{"compound": "Ba4In2Te2S5", "space_group": "P4/mbm", "system": "(100) surface", "method": "HSE06, as a correction to r2SCAN+rVV10", "remark": "about 1.3 eV less on a face of like energy", "surface ionisation energy by HSE06 at the most stable face [eV]": 5.35, "surface electron affinity by HSE06 [eV]": 2.45}